DFT results

With DFT (LDA), we obtain for GaAlBN3 (Cm, no. 8) a volume of the unit cell (24 atoms) of 286.4 Å³.
Calculations on PrHfPt (P4/nmm, no. 129) with DFT-r2SCAN yield a volume of the unit cell of 150.3 Å³ and a number of formula units Z of 2.
With vdW-DF2, we obtain for CuFeCoSnGe (Pmma) a cell volume V of 158.2 Å³, a number of formula units Z of 2 and a volume per atom of 15.82 Å³.
Calculations on HfNbLiCuSn4 (Pmm2) with optB86b-vdW yield a cell volume V (8 atoms) of 155.7 Å³.
With DFT (LDA), we obtain for NiAgCu2 (P2/m, no. 10) a volume of the unit cell of 48.00 Å³ and a number of atoms in the cell of 4.
Calculations on Cs3K2ThP3 (C2/m, no. 12) with DFT-r2SCAN yield a cell volume V (36 atoms) of 1429 Å³.
Calculations on RuAlO3 (R-3, no. 148) with DFT-PBEsol yield a conventional cell volume (hexagonal axes) of 286.3 Å³ and a number of formula units Z of 6.
Calculations on paraelectric thiourea (CH4N2S) with r²SCAN+rVV10 yield a cell volume V of 331.5 Å³, a number of formula units Z of 4 and a volume per atom of 10.36 Å³.
With DFT-r2SCAN, we obtain for Ta2SbO6F (Imma, no. 74) a volume of the conventional unit cell (Z = 4) of 566.0 Å³.
Calculations on C9H25IN3NaO (C2/m, no. 12) with r²SCAN+rVV10 yield a volume of the unit cell (160 atoms) of 1475 Å³.
With PET-MAD-S 1.6 (machine-learned potential), we obtain for InAlS2 (C2/c) a cell volume of 392.2 Å³, a number of atoms in the cell of 16 and a volume per atom of 24.51 Å³.
Calculations on ZrGeSiN4 (Pm, no. 6) with DFT-PBEsol yield a volume of the unit cell of 178.6 Å³, a number of atoms in the cell of 14 and a volume per atom of 12.76 Å³.
Calculations on Ir6GeSi2 (P-6) with DFT-PBE yield a conventional cell volume (9 atoms) of 131.3 Å³ and a volume per atom of 14.59 Å³.
With r²SCAN+rVV10, we obtain for NaAgMnI4 (I-4, no. 82) a unit-cell volume (Z = 2) of 532.8 Å³ and a volume per atom of 38.06 Å³.
Calculations on LaAuOSe (P4/nmm, no. 129) with DFT-PBEsol yield a unit-cell volume of 151.7 Å³ and a number of formula units Z of 2.
Calculations on Ti6CoRu7Al2 (C2, no. 5) with DFT-PBEsol yield a unit cell volume (32 atoms) of 438.8 Å³.
Calculations on ZnPb3S3Se (R3m) with HISS (remark: doubtful: it relaxed to a cell whose proportions differ from the given one's by over 8%) yield a volume of the unit cell (hexagonal axes, 24 atoms) of 617.8 Å³.
With PET-OMAD-S (machine-learned potential), we obtain for C40 NbSi2 (P6222) a cell volume V (9 atoms) of 129.6 Å³.
Calculations on ZrTa5C4 (P3m1, no. 156) with DFT-PBEsol yield a cell volume V (Z = 1) of 133.3 Å³.
Calculations on Nd5Ge3O (P63/mcm, no. 193) with DFT-r2SCAN yield a conventional cell volume (Z = 2) of 437.8 Å³.
Calculations on Y2CO (R-3m) with DFT-PBEsol yield a conventional cell volume (hexagonal axes, 12 atoms) of 178.6 Å³.
Calculations on LiBF4 (I41/a, no. 88) with DFT-HSE06 yield a unit-cell volume of 296.4 Å³ and a number of formula units Z of 4.
With DFT-PBEsol, we obtain for ScCdNi4 (F-43m, no. 216) a volume of the unit cell of 311.6 Å³, a number of formula units Z of 4 and a volume per atom of 12.98 Å³.
Calculations on TiPt2Al5 (I4/mmm, no. 139) with DFT-PBEsol yield a unit cell volume of 240.3 Å³ and a number of formula units Z of 2.